First-principles data

Calculations on MoGdGe (P4/nmm, #129) with r2SCAN yield a conventional cell volume (Z = 2) of 121.7 Å³.
With vdW-DF-C09, we obtain for CsAsS<sub>2</sub> (R-3m, #166) a conventional cell volume (hexagonal axes) of 308.2 Å³ and a number of atoms in the cell of 12.
Calculations on PbSnMo<sub>6</sub> (Pm-3, #200) with PBEsol yield a conventional cell volume of 131.8 Å³ and a number of formula units Z of 1.
Calculations on GeSb<sub>4</sub>Te<sub>6</sub>S (P-3m1, #164) with rev-vdW-DF2 yield a conventional cell volume of 366.0 Å³, a number of atoms in the cell of 12 and a volume per atom of 30.50 Å³.
With PET-OMat-S (machine-learned potential), we obtain for AlSr<sub>2</sub>O<sub>3</sub>H (I4mm, #107) a conventional cell volume of 185.4 Å³ and a number of atoms in the cell of 14.
With HSE06, we obtain for WNa<sub>3</sub>O<sub>3</sub>F<sub>3</sub> (R3, #146) a conventional cell volume (hexagonal axes) of 404.7 Å³, a number of atoms in the cell of 30 and a volume per atom of 13.49 Å³.
With r2SCAN, we obtain for Sc<sub>5</sub>CaO<sub>3</sub> (P-3m1, #164) a conventional cell volume (Z = 2) of 293.9 Å³.
Calculations on W<sub>4</sub>CdZnMg<sub>2</sub>O<sub>16</sub> (C2, #5) with PBEsol yield a conventional cell volume of 545.6 Å³ and a number of formula units Z of 2.
Calculations on GdC2 (I4/mmm) with PBEsol yield a conventional cell volume (6 atoms) of 83.70 Å³ and a volume per atom of 13.95 Å³.
With PET-MAD-S 1.6 (machine-learned potential), we obtain for NbHfN<sub>2</sub> (P-6m2, #187) a conventional cell volume of 44.22 Å³ and a number of atoms in the cell of 4.
Calculations on ZnCoSb (F-43m, #216) with r2SCAN yield a conventional cell volume (Z = 4) of 199.7 Å³.
With r²SCAN+D4, we obtain for BiLaTe<sub>5</sub> (Cmcm, #63) a conventional cell volume of 884.2 Å³ and a number of atoms in the cell of 28.
With AM05, we obtain for Al<sub>7</sub>Ni (C2/m, #12) a conventional cell volume of 239.0 Å³ and a number of formula units Z of 2.
Calculations on Co<sub>2</sub>LaSiC (Cmcm, #63) with r2SCAN yield a conventional cell volume (Z = 4) of 284.6 Å³.
With PBEsol, we obtain for cesium vanadium trichloride (CsVCl<sub>3</sub>) (P6<sub>3</sub>/mmc, #194) (remark: doubtful: the run may have ended in a false, metastable or unconverged electronic or spin state) a conventional cell volume of 255.0 Å³ and a number of formula units Z of 2.
Calculations on BaCoGa6 (P4/mmm) with SevenNet-l3i5 (machine-learned potential) yield a conventional cell volume (Z = 1) of 157.6 Å³ and a volume per atom of 19.70 Å³.